Computed values

Hf6NiTe2 (space group P-62m) was studied in r2SCAN, where its elastic constant (C11) equals 226 GPa, its elastic constant (C12) equals 91.7 GPa, its elastic constant (C13) equals 87.9 GPa, its elastic constant (C33) equals 202 GPa and its elastic constant (C44) equals 77.8 GPa. TmCu2In (space group Fm-3m) was studied in r2SCAN, where its elastic constant (C11) equals 145 GPa, its elastic constant (C12) equals 78.2 GPa and its elastic constant (C44) equals 59.7 GPa. orthorhombic TiVCo (space group Cmcm) was studied in r2SCAN, where its elastic constant (C44) equals 69.3 GPa, its elastic constant (C55) equals 67.9 GPa and its elastic constant (C66) equals 78.5 GPa. Within r2SCAN, breathing pyrochlore CuInCr₄Se₈ is found to have an elastic constant (C11) of 108 GPa, an elastic constant (C12) of 59.0 GPa and an elastic constant (C44) of 41.0 GPa. orthorhombic Rh₃Zn₅ (space group Cmmm) was studied in r2SCAN, where its elastic constant (C44) equals 48.3 GPa, its elastic constant (C55) equals 90.7 GPa and its elastic constant (C66) equals 113 GPa. orthorhombic Y₄Pt₃Ga (space group Pmm2) was studied in r2SCAN, where its elastic constant (C44) equals 41.4 GPa, its elastic constant (C55) equals 21.7 GPa and its elastic constant (C66) equals 50.4 GPa. Within r2SCAN, Mn4Rh5Zn (space group P4/mmm) is found to have an elastic constant (C11) of 271 GPa, an elastic constant (C12) of 151 GPa, an elastic constant (C13) of 136 GPa, an elastic constant (C33) of 266 GPa, an elastic constant (C44) of 105 GPa and an elastic constant (C66) of 109 GPa. Within r2SCAN, rhombohedral YNi₃Al₉ (space group R32) is found to have an elastic constant (C11) of 231 GPa, an elastic constant (C12) of 65.8 GPa, an elastic constant (C13) of 47.2 GPa, an elastic constant (C33) of 241 GPa, an elastic constant (C44) of 83.5 GPa and an elastic constant (C14) of 0.3 GPa. Within r2SCAN+rVV10, tetragonal C₂H₁₂Cl₄N₄O₂OsS₂ (space group P-4) is found to have an elastic constant (C11) of 25.2 GPa, an elastic constant (C12) of 14.3 GPa, an elastic constant (C13) of 10.2 GPa, an elastic constant (C33) of 58.6 GPa, an elastic constant (C44) of 6.1 GPa and an elastic constant (C66) of 10.3 GPa. monoclinic Tm₂Rh₃Ge₅ (space group C2/c) was studied in r2SCAN, where its elastic constant (C46) equals -4.2 GPa. Within r2SCAN+rVV10, triclinic C₅H₅ON₃ (space group P-1) is found to have an elastic constant (C45) of 1.9 GPa, an elastic constant (C46) of -3.7 GPa and an elastic constant (C56) of -3.0 GPa. cubic Sc₂Rh₆P (space group Fm-3m) was studied in r2SCAN, where its elastic constant (C11) equals 308 GPa, its elastic constant (C12) equals 149 GPa and its elastic constant (C44) equals 55.9 GPa.